Crystal & Functional & Work per unit area to separate the interface into two free surfaces [J/m2] & Shortest nearest-neighbour distance across the interface [Å] & Interface dipole potential step ΔV [eV] \\
\hline
La$_3$TaO$_7$(001)/BeTe(100) stack & r2SCAN+rVV10 & 1.64 & 1.52 & -3.74 \\